DFT results

According to DFT (LDA), LiSnSb in P3m1 has a unit cell volume (Z = 1) of 74.39 Å³ and a volume per atom of 24.80 Å³. At the rigid-ion Morse (force field) level, ordered Ba0.5Sr0.5TiO3 in P4/mmm shows a unit cell volume (10 atoms) of 124.5 Å³.